Computed values

Task: estimate the PBEsol+DMFT result for the (001) surface of ZrTiSn [I4/mmm] (7.8 Å film).
Answer: Sommerfeld coefficient 18.333 mJ/(mol K²)

Task: estimate the PBEsol+DMFT result for hexagonal Pd3Zn [P63/mmc].
Answer: Sommerfeld coefficient 4.080 mJ/(mol K²)

Task: estimate the PBEsol+DMFT result for trigonal C4MoSiW2 [P3m1].
Answer: Sommerfeld coefficient 9.544 mJ/(mol K²)

Task: estimate the PBEsol+DMFT result for orthorhombic PdPtRh6 [Cmmm].
Answer: Sommerfeld coefficient 36.256 mJ/(mol K²)

Q: What does PBEsol+DMFT give for the (110) surface of VIrCoAl [F-43m] (8.3 Å film)?
A: The Sommerfeld coefficient is 13.212 mJ/(mol K²).

Q: What does PBEsol+DMFT give for tetragonal Ni4Sn6Y [I-42m]?
A: The Sommerfeld coefficient is 15.60 mJ/(mol K²).

Task: estimate the PBEsol+DMFT result for tetragonal Nb2V [I4/mmm] (on the lattice of VW2).
Answer: Sommerfeld coefficient 12.450 mJ/(mol K²)

Q: What does PBEsol+DMFT give for tetragonal Ni4S4V [I-42m] (on the lattice of HfNi4S4)?
A: The Sommerfeld coefficient is 74.781 mJ/(mol K²).

Task: estimate the PBEsol+DMFT result for cubic Co4MgZr [F-43m].
Answer: Sommerfeld coefficient 33.738 mJ/(mol K²)

Task: estimate the PBEsol+DMFT result for orthorhombic AgCu2GaS4 [Pmn21].
Answer: Sommerfeld coefficient 15.632 mJ/(mol K²)

Task: estimate the PBEsol+DMFT result for cubic Al2Co [Fm-3m].
Answer: Sommerfeld coefficient 5.565 mJ/(mol K²)

Q: What does PBEsol+DMFT give for a thin (001)-oriented layer of AuPtTi (about 8 Å thick (on the ordered crystal's own axes), with Zn for the outermost Au)?
A: The Sommerfeld coefficient is 4.980 mJ/(mol K²).